r2SCAN+rVV10 gives orthorhombic CaLaAgTe₂Se (space group Cmcm) (T = 300 K) an a-axis lattice thermal conductivity of 1.3 W m-1 K-1, a b-axis lattice thermal conductivity of 0.70 W m-1 K-1 and a phonon thermal conductivity parallel to c of 0.72 W m-1 K-1.
DFT (r2SCAN) gives Li2BeSiS4 (space group I-4) (at 600 K) a phononic part of the thermal conductivity of 6.8 W m-1 K-1, a lattice thermal conductivity κl in the absence of isotopic disorder of 6.9 W m-1 K-1, a lattice thermal conductivity including grain-boundary scattering (100 nm grains) of 4.7 W m-1 K-1, a lattice heat diffusivity of 3.1 mm²/s, a CV per unit volume of 2.19 MJ/(m³ K) and a heat-capacity-weighted anharmonic phonon linewidth as a percentage of frequency of 2.8.
r2SCAN+U+rVV10 predicts that orthorhombic CrOCl (space group Pmmn) (T = 600 K) has an a-axis lattice thermal conductivity of 20 W m-1 K-1, a b-axis lattice thermal conductivity of 16 W m-1 K-1 and a phonon thermal conductivity parallel to c of 0.98 W m-1 K-1.
DFT (r2SCAN) predicts that rhombohedral CuInSeS (space group R3m) (T = 300 K) (remark: metallic, and in good metals electrons carry most of the heat; the lattice part leaves out scattering by electrons, so may be too high) has an a-axis lattice thermal conductivity of 6.7 W m-1 K-1, a b-axis lattice thermal conductivity of 6.7 W m-1 K-1 and a phonon thermal conductivity parallel to c of 4.9 W m-1 K-1.
DFT (r2SCAN) gives TlAs2O6 (space group P-31m) (at 600 K) a phononic part of the thermal conductivity of 3.0 W m-1 K-1, a lattice thermal conductivity κl in the absence of isotopic disorder of 3.0 W m-1 K-1, a lattice thermal conductivity including grain-boundary scattering (100 nm grains) of 2.8 W m-1 K-1, a lattice heat diffusivity of 1.0 mm²/s, a CV per unit volume of 2.95 MJ/(m³ K) and a heat-capacity-weighted anharmonic phonon linewidth as a percentage of frequency of 3.1.
r2SCAN+rVV10 predicts that BiAlSeCl4 (space group I-4) (at 300 K) has a phononic part of the thermal conductivity of 0.30 W m-1 K-1, a lattice thermal conductivity κl in the absence of isotopic disorder of 0.30 W m-1 K-1, a lattice thermal conductivity including grain-boundary scattering (100 nm grains) of 0.28 W m-1 K-1, a lattice heat diffusivity of 0.23 mm²/s, a CV per unit volume of 1.34 MJ/(m³ K) and a heat-capacity-weighted anharmonic phonon linewidth as a percentage of frequency of 7.2.
DFT (r2SCAN) gives orthorhombic BiZn₂O₂(PO₄) (space group Pnma) (T = 300 K) a phononic part of the thermal conductivity of 2.7 W m-1 K-1, a lattice thermal conductivity κl in the absence of isotopic disorder of 2.7 W m-1 K-1, a lattice thermal conductivity including grain-boundary scattering (100 nm grains) of 2.1 W m-1 K-1, a lattice heat diffusivity of 1.1 mm²/s, a CV per unit volume of 2.49 MJ/(m³ K) and a heat-capacity-weighted anharmonic phonon linewidth as a percentage of frequency of 3.9.
DFT (r2SCAN) gives orthorhombic TlSrVO₄ (space group P2₁2₁2₁) (T = 300 K) an a-axis lattice thermal conductivity of 0.91 W m-1 K-1, a b-axis lattice thermal conductivity of 0.94 W m-1 K-1 and a phonon thermal conductivity parallel to c of 0.82 W m-1 K-1.
DFT (r2SCAN) gives Gd2WO6 (space group P212121) (at 600 K) a phononic part of the thermal conductivity of 1.8 W m-1 K-1, a lattice thermal conductivity κl in the absence of isotopic disorder of 1.9 W m-1 K-1, a lattice thermal conductivity including grain-boundary scattering (100 nm grains) of 1.5 W m-1 K-1, a lattice heat diffusivity of 0.65 mm²/s, a CV per unit volume of 2.86 MJ/(m³ K) and a heat-capacity-weighted anharmonic phonon linewidth as a percentage of frequency of 5.3.
DFT (r2SCAN) gives α-Zr₂N₂S (T = 600 K) a phononic part of the thermal conductivity of 7.5 W m-1 K-1, a lattice thermal conductivity κl in the absence of isotopic disorder of 7.6 W m-1 K-1, a lattice thermal conductivity including grain-boundary scattering (100 nm grains) of 5.8 W m-1 K-1, a lattice heat diffusivity of 2.8 mm²/s, a CV per unit volume of 2.65 MJ/(m³ K) and a heat-capacity-weighted anharmonic phonon linewidth as a percentage of frequency of 2.2.
DFT (r2SCAN) predicts that monoclinic SrCu(SeO₃)₂ (space group C2/c) (T = 300 K) has an a-axis lattice thermal conductivity of 2.1 W m-1 K-1, a b-axis lattice thermal conductivity of 3.6 W m-1 K-1 and a phonon thermal conductivity parallel to c of 2.7 W m-1 K-1.
r2SCAN+U gives rhombohedral Mg₂MnWO₆ (space group R3) (T = 600 K) a phononic part of the thermal conductivity of 3.0 W m-1 K-1, a lattice thermal conductivity κl in the absence of isotopic disorder of 3.1 W m-1 K-1, a lattice thermal conductivity including grain-boundary scattering (100 nm grains) of 2.4 W m-1 K-1, a lattice heat diffusivity of 0.87 mm²/s, a CV per unit volume of 3.51 MJ/(m³ K) and a heat-capacity-weighted anharmonic phonon linewidth as a percentage of frequency of 4.6.